rhombohedral Na₅LiO₆ (space group R3m)
functional: DFT (r2SCAN)
magnetic moment: 0.00 μB per formula unit

hexagonal NaGeP (space group P6₃mc)
functional: r2SCAN+rVV10
magnetic moment: 0.00 μB per formula unit

monoclinic V₂MgO₆ (space group C2/m)
functional: r2SCAN+rVV10
magnetic moment: 0.00 μB per formula unit

skutterudite RuSb₃
functional: DFT (r2SCAN)
remark: the magnetic order is undecided
magnetic moment: 0.14 μB per formula unit

trigonal PbFe₂Ba₃O₉ (space group P3̄m1)
functional: hybrid DFT (HSE06)
remark: not the ground state
magnetic moment: 8.00 μB per formula unit

cubic Ni₂MnMg₃ (space group Fd3̄m)
functional: DFT (r2SCAN)
magnetic moment: 3.89 μB per formula unit

corundum V₂O₃
functional: DFT (PBE)
remark: other calculations of this phase find no net moment
magnetic moment: 2.20 μB per formula unit

tetragonal VScAsSe₂ (space group P4/nmm)
functional: r2SCAN+rVV10
magnetic moment: 0.00 μB per formula unit

tetragonal BPS₄ (space group I4̄)
functional: r2SCAN+rVV10
magnetic moment: 0.00 μB per formula unit

tetragonal Mg₂Cs₃H₇ (space group I4/mmm)
functional: DFT (r2SCAN)
magnetic moment: 0.00 μB per formula unit

tetragonal LiEuTeH (space group P4/nmm)
functional: DFT (r2SCAN)
remark: another spin order may be lower
magnetic moment: 7.0 μB per formula unit

tetragonal RaSiN₂ (space group I4̄2d)
functional: r2SCAN+D4
magnetic moment: 0.00 μB per formula unit

FeCoRuSi (space group F-43m)
functional: r2SCAN+rVV10
magnetic moment: 4.99 μB per formula unit

B1 ScSe
functional: DFT (PBEsol)
magnetic moment: 0.00 μB per formula unit

tetragonal AlNi₂LiO₄ (space group P4/nmm)
functional: DFT (r2SCAN)
magnetic moment: 0.00 μB per formula unit

orthorhombic TiRb₂P₂ (space group Ibam)
functional: optB86b-vdW
magnetic moment: 0.00 μB per formula unit

Y2Os3Ir (space group R-3m)
functional: DFT (r2SCAN)
magnetic moment: 0.00 μB per formula unit

D03-ordered AlFe₃
functional: DFT (r2SCAN)
magnetic moment: 7.42 μB per formula unit

AlMnCu₂ Heusler alloy (space group Fm3̄m)
functional: B3LYP
magnetic moment: 3.63 μB per formula unit

rhombohedral InScTe₂ (space group R3̄m)
functional: DFT (r2SCAN)
magnetic moment: 0.00 μB per formula unit

tetragonal AlIn₂Pt₈ (space group P4/mmm)
functional: DFT (r2SCAN)
magnetic moment: 0.00 μB per formula unit

tetragonal CoFe₅Si₂ (space group P4̄m2)
functional: AM05
magnetic moment: 9.32 μB per formula unit

LiAl2Te3I (space group Pma2)
functional: r2SCAN+rVV10
magnetic moment: 0.00 μB per formula unit

rhombohedral Mn₇Ni₂Mg₁₁Ge₁₀O₄₀ (space group R3̄m)
functional: DFT (r2SCAN)
magnetic moment: 0.00 μB per formula unit